compound  symmetry  case  method  result
Tl₃Ra  P6₃/mmc, #194  -  DFT-r2SCAN  imaginary part of the dielectric constant due to interband transitions at 3 eV 8.1; imaginary part of the dielectric constant due to interband transitions at 5 eV 4.8
SnTeSe4  C2/m  at 600 K  r²SCAN+rVV10  median heat-carrier speed in the least thermally conductive direction 1.1 km s⁻¹; median heat-carrier lifetime in the least thermally conductive direction 25 ps
ScGaAlN3  Imm2  -  DFT-PBEsol  conduction-band effective mass 0.48 m0
β-diboron trioxide  -  n-type carriers  r²SCAN + SOC  Seebeck coefficient α for a doping density of 1e+18/cm³ at 300 K -434 uV/K; Seebeck coefficient α for a doping density of 1e+19/cm³ at 300 K -241 uV/K; Seebeck coefficient α for a doping density of 1e+20/cm³ at 300 K -85 uV/K; Seebeck coefficient α for a doping density of 1e+21/cm³ at 300 K -60 uV/K